When Ca2YTe3 (space group Immm) is calculated with r²SCAN+rVV10, the Ca-site V_zz is -0.32 ×10²¹ V/m², the electric field gradient asymmetry η at the calcium nucleus is 0.03, the magnitude of the Ca quadrupole coupling constant is 0.311 MHz, the highest ν_NQR(Ca) is 0.067 MHz, the Y-site V_zz is 1.67 ×10²¹ V/m² and the electric field gradient asymmetry η at the yttrium nucleus is 0.47.
When Li4CaBi2 (space group R-3m) is calculated with DFT (r2SCAN), the Ca-site V_zz is -0.48 ×10²¹ V/m², the electric field gradient asymmetry η at the calcium nucleus is 0.00, the magnitude of the Ca quadrupole coupling constant is 0.470 MHz, the highest ν_NQR(Ca) is 0.101 MHz, the Bi-site V_zz is 7.22 ×10²¹ V/m² and the electric field gradient asymmetry η at the bismuth nucleus is 0.00.